{"compound": "Zr3Si2 on Si(001), with segregated Al", "method": "DFT-r2SCAN", "γ_int [J/m²]": 0.82}
{"compound": "Rh deposited on ZnSe(110)", "method": "DFT-r2SCAN", "γ_int [J/m²]": 1.27}
{"compound": "Ti3Cu4 deposited on Ge(100)", "method": "DFT-r2SCAN", "γ_int [J/m²]": -0.31}
{"compound": "CoSi2 deposited on CdSe(10-10)", "method": "DFT-r2SCAN", "γ_int [J/m²]": 1.71}
{"compound": "NiSi deposited on Si(111), with Al segregation", "method": "DFT-r2SCAN", "γ_int [J/m²]": 1.04}
{"compound": "Tm deposited on Cd2SeTe(001)", "method": "DFT-r2SCAN", "γ_int [J/m²]": -2.28}
{"compound": "Pt2Si deposited on AlGaSb2(001)", "method": "DFT-r2SCAN", "γ_int [J/m²]": 0.14}
{"compound": "NiSi2 deposited on Si(100), with Ir segregation", "method": "DFT-r2SCAN", "γ_int [J/m²]": 0.01}
{"compound": "Ni deposited on Si(100)", "method": "DFT-r2SCAN", "γ_int [J/m²]": -1.03}
{"compound": "RhSi on Si(001), with segregated Al", "method": "DFT-r2SCAN", "γ_int [J/m²]": 1.14}
{"compound": "NbGa3 deposited on c-BN(110)", "method": "DFT-r2SCAN", "γ_int [J/m²]": 3.62}
{"compound": "Ru2Si deposited on GaSb(110)", "method": "DFT-r2SCAN", "γ_int [J/m²]": 1.01}
{"compound": "PdGa on GaN(10-10)", "method": "DFT-r2SCAN", "γ_int [J/m²]": 1.64}
{"compound": "ScSi on InGaP2(110)", "method": "DFT-r2SCAN", "γ_int [J/m²]": 0.16}
{"compound": "Co2Si deposited on 4H-SiC(0001)", "method": "DFT-r2SCAN", "γ_int [J/m²]": 2.14}
{"compound": "HfSi2 deposited on Si(111), with P segregation", "method": "DFT-r2SCAN", "γ_int [J/m²]": 0.96}
{"compound": "Nb on InGaAs2(001)", "method": "DFT-r2SCAN", "γ_int [J/m²]": 0.122}
{"compound": "PdCoO2 deposited on GaN(000-1)", "method": "DFT-r2SCAN", "γ_int [J/m²]": -1.65}
{"compound": "Ta5Si3 deposited on Si(100), with Cl segregation", "method": "DFT-r2SCAN", "γ_int [J/m²]": 1.38}
{"compound": "TiGe2 deposited on CdS(000-1)", "method": "DFT-r2SCAN", "γ_int [J/m²]": 0.275}
{"compound": "TiAl deposited on InGaAs2(001)", "method": "DFT-r2SCAN", "γ_int [J/m²]": 0.299}
{"compound": "Ga deposited on InGaP2(110)", "method": "DFT-r2SCAN", "γ_int [J/m²]": 0.611}
{"compound": "NbRh deposited on AlGaN2(000-1)", "method": "DFT-r2SCAN", "γ_int [J/m²]": 0.59}
{"compound": "LaGa2 deposited on CdS(0001)", "method": "DFT-r2SCAN", "γ_int [J/m²]": -1.63}